First-principles data

r2SCAN meta-GGA predicts that a nearest-neighbor Fe_Ga–Al_Ga pair in gallium nitride (GaN) has a binding energy (positive if they attract) (Al_Ga(0) + Fe_Ga(0) → Al_Ga–Fe_Ga(0)) of 0.01 eV and a binding energy (positive if they attract) (Al_Ga(0) + Fe_Ga(-1) → Al_Ga–Fe_Ga(-1)) of 0.03 eV.
r2SCAN meta-GGA predicts that a nearest-neighbor Hf_Zr–Al_Zr pair in baddeleyite (ZrO₂) (remark: the host may rearrange around Al_Zr–Hf_Zr(+1); the host may rearrange around Al_Zr(+1)) has a binding energy (positive if they attract) (Al_Zr(+1) + Hf_Zr(0) → Al_Zr–Hf_Zr(+1)) of 0.02 eV.
PBE0 predicts that a nearest-neighbor N_O–Ca_Hf pair in monoclinic HfO₂ (P2₁/c) has a binding energy (positive if they attract) (Ca_Hf(-2) + N_O(+4) → Ca_Hf–N_O(+2)) of 2.71 eV, a binding energy (positive if they attract) (Ca_Hf(-2) + N_O(+2) → Ca_Hf–N_O(0)) of 1.46 eV, a binding energy (positive if they attract) (Ca_Hf(-2) + N_O(0) → Ca_Hf–N_O(-2)) of 0.13 eV and a binding energy (positive if they attract) (Ca_Hf(-2) + N_O(-1) → Ca_Hf–N_O(-3)) of -0.79 eV.